{"compound": "HgLiTe", "space_group": "No. 62", "method": "PET-OMat-S (machine-learned potential)", "unit-cell volume (Z = 4) [Å³]": 300.1}
{"compound": "Ga5N4Sb", "space_group": "No. 119", "method": "optB88-vdW", "unit cell volume [Å³]": 303.0, "number of formula units Z": 2}
{"compound": "CsAs2Te", "space_group": "P21/m", "method": "r2SCAN+rVV10", "cell volume [Å³]": 576.5, "number of formula units Z": 4, "volume per atom [Å³]": 36.03}
{"compound": "C11b FeAl2", "method": "EAM (force field)", "unit cell volume [Å³]": 89.60, "number of atoms in the cell": 6, "volume per atom [Å³]": 14.93}
{"compound": "KLaSn2O6", "space_group": "I-42m", "method": "GGA-PBEsol", "unit-cell volume [Å³]": 264.8, "number of formula units Z": 2}
{"compound": "Hg5Se3Te2", "space_group": "R3m", "method": "MACE-MPA-0 (machine-learned potential)", "volume of the unit cell (hexagonal axes, 30 atoms) [Å³]": 1005}
{"compound": "MnFeNi6", "space_group": "No. 225", "method": "GGA-PBEsol", "volume of the unit cell (32 atoms) [Å³]": 343.1}
{"compound": "Fe2Ni3", "space_group": "No. 43", "method": "r²SCAN", "unit cell volume (40 atoms) [Å³]": 448.8, "volume per atom [Å³]": 11.22}
{"compound": "VCr3W2", "space_group": "No. 38", "method": "WC", "unit cell volume [Å³]": 157.0, "number of atoms in the cell": 12, "volume per atom [Å³]": 13.09}
{"compound": "LuNi2Be3", "space_group": "No. 191", "method": "r²SCAN", "unit-cell volume (Z = 1) [Å³]": 70.20}
{"compound": "Pb2SnS2Se", "space_group": "No. 156", "method": "HSE", "unit-cell volume [Å³]": 160.9, "number of atoms in the cell": 6}
{"compound": "YScAg4", "space_group": "No. 12", "method": "DFT-LDA", "cell volume V [Å³]": 223.3, "number of atoms in the cell": 12}
{"compound": "Si4GeSn3", "space_group": "No. 3", "method": "rVV10", "unit cell volume [Å³]": 212.9, "number of formula units Z": 1, "volume per atom [Å³]": 26.61}
{"compound": "Mg2CuGaTe4", "space_group": "No. 121", "method": "DFT-LDA", "unit cell volume (Z = 2) [Å³]": 464.5}
{"compound": "Ta6WCo5", "space_group": "No. 71", "method": "EAM (force field)", "remark": "not the ground state", "volume of the unit cell (Z = 2) [Å³]": 355.2}
{"compound": "WRh8", "space_group": "No. 139", "method": "r²SCAN", "unit cell volume (18 atoms) [Å³]": 250.3}